Computed values

| Compound | Symmetry | Method | Remark | Result |
|---|---|---|---|---|
| Sc$_{4}$BiSbN | Cmcm | DFT-r2SCAN | - | unit-cell volume (Z = 4) 576.0 Å³; volume per atom 20.57 Å³ |
| ZnO | - | revPBE+D3(BJ) | - | unit-cell volume (4 atoms) 48.48 Å³ |
| FeAsO4 | Pmn21 | DFT-PBEsol | not the ground state | unit-cell volume (12 atoms) 135.3 Å³ |
| BaSrMgP2 | Cmc21 | PBE0 | - | unit-cell volume (Z = 4) 569.0 Å³; volume per atom 28.45 Å³ |